Simulation summary

Within EAM (force field), Pt2Co2Cu11Ni (space group I4/mmm) is found to have a unit cell volume (Z = 2) of 371.5 Å³.

CsNa2AsSe4 (space group No. 121) was studied in LDA, where its cell volume V (Z = 2) equals 473.0 Å³.

Within SevenNet-0 (machine-learned potential), GeSiO4 (space group No. 7) is found to have a conventional cell volume of 191.9 Å³ and a number of formula units Z of 2.

B2PAs (space group No. 115) was studied in PET-OMat-S (machine-learned potential), where its unit cell volume equals 51.35 Å³ and its number of formula units Z equals 1.

Within r²SCAN+U, Cu3NiO5 (space group No. 12) is found to have a unit-cell volume of 380.9 Å³ and a number of formula units Z of 4.

AsSeI (space group No. 14) was studied in BLYP (remark: it relaxed far from the starting structure), where its conventional cell volume (Z = 4) equals 813.6 Å³ and its volume per atom equals 67.80 Å³.

Within PBEsol, PtAu (space group No. 221) is found to have a conventional cell volume (Z = 1) of 31.92 Å³.

Zr2TiIr2In3 (space group No. 38) was studied in PET-OMat-S (machine-learned potential), where its unit cell volume (Z = 2) equals 312.9 Å³.

Tl2SbF5 (space group No. 63) was studied in r²SCAN+rVV10, where its volume of the unit cell equals 572.2 Å³ and its number of formula units Z equals 4.

Zr3WN6 (space group No. 45) was studied in r²SCAN+rVV10, where its cell volume V (Z = 8) equals 1004 Å³.

Within r²SCAN+D3(BJ), C4H10O (space group P1) is found to have a cell volume V of 216.7 Å³, a number of atoms in the cell of 30 and a volume per atom of 7.223 Å³.

Ag2PbO2 (space group C2/c) was studied in WC, where its conventional cell volume equals 345.3 Å³ and its number of atoms in the cell equals 20.

V2Pt (space group No. 69) was studied in r²SCAN, where its unit cell volume (Z = 4) equals 168.8 Å³.

Within r²SCAN+D3(BJ), Mo3ReS6Se2 (space group Cm) is found to have a unit cell volume (Z = 2) of 443.3 Å³.

NbI2Cl3 (space group No. 31) was studied in r²SCAN+rVV10, where its volume of the unit cell (12 atoms) equals 419.6 Å³.

Within AM05, MgZrAg (space group P4/nmm) is found to have a unit cell volume of 119.1 Å³ and a number of formula units Z of 2.

V4N3 (space group No. 139) was studied in PBEsol, where its conventional cell volume equals 129.4 Å³ and its number of atoms in the cell equals 14.

Al3GaN2As2 (space group No. 35) was studied in PBEsol, where its unit cell volume (16 atoms) equals 252.8 Å³.

Within r²SCAN, Sc2AsO (space group R-3m) is found to have a unit cell volume (hexagonal axes, Z = 3) of 185.0 Å³ and a volume per atom of 15.42 Å³.

Hf2SiAsTe2 (space group No. 115) was studied in vdW-DF2, where its unit cell volume equals 156.7 Å³, its number of atoms in the cell equals 6 and its volume per atom equals 26.11 Å³.

delta-GaSe (space group No. 186) was studied in PET-OMAD-S+D3(BJ) (machine-learned potential), where its unit cell volume equals 366.1 Å³ and its number of atoms in the cell equals 16.

Ta3NbP4 (space group No. 5) was studied in PET-MAD-S 1.6+D3(BJ) (machine-learned potential), where its unit-cell volume equals 248.0 Å³ and its number of formula units Z equals 2.

BiSbSi2Te6 (space group No. 146) was studied in r²SCAN+rVV10, where its unit cell volume (hexagonal axes) equals 990.0 Å³ and its number of formula units Z equals 3.

Within SevenNet-l3i5 (machine-learned potential), rhombohedral LaGaO3 (space group R-3c) is found to have a unit-cell volume (hexagonal axes) of 364.9 Å³ and a number of atoms in the cell of 30.

Within PBE, YScMn2O6 (space group No. 164) (remark: not the ground state) is found to have a unit cell volume of 120.7 Å³ and a number of formula units Z of 1.

Within r²SCAN, Li6LaAs3 (space group No. 166) is found to have a conventional cell volume (hexagonal axes) of 519.6 Å³, a number of atoms in the cell of 30 and a volume per atom of 17.32 Å³.

Within PBEsol, TiSnO4 (space group No. 14) is found to have a volume of the unit cell (Z = 2) of 123.7 Å³.

Within r²SCAN+rVV10, K2ThNpTe4 (space group No. 10) is found to have a unit cell volume of 289.3 Å³ and a number of atoms in the cell of 8.

Within PBE, Lu2Ni12As7 (space group No. 174) is found to have a unit cell volume of 286.2 Å³ and a number of formula units Z of 1.

Within r²SCAN, Mn2BiSb (space group No. 187) is found to have a unit cell volume (4 atoms) of 92.08 Å³.

Mo6SnPb (space group No. 123) was studied in rMS-RPBEl, where its unit cell volume equals 135.3 Å³ and its number of atoms in the cell equals 8.

Zn2Ga2S5 (space group No. 5) was studied in r²SCAN, where its unit cell volume (18 atoms) equals 374.8 Å³.